Compound; Space group; Method; Result
monoclinic intermetallic NbW6; C2/m, monoclinic; PBEsol; volume of the unit cell (14 atoms) 222.2 Å³
LuCu3Ga2; Cmmm; r2SCAN; "unit cell volume (Z = 2) 180.4 Å³; volume per atom 15.03 Å³"
tetragonal intermetallic YScGa; P4/nmm, tetragonal; PBEsol; "unit-cell volume 139.3 Å³; number of formula units Z 2"
rhombohedral Hf2InC (hafnium indium carbide); R3m, rhombohedral; MACE-MPA-0 (machine-learned potential); unit cell volume (hexagonal axes, Z = 3) 212.7 Å³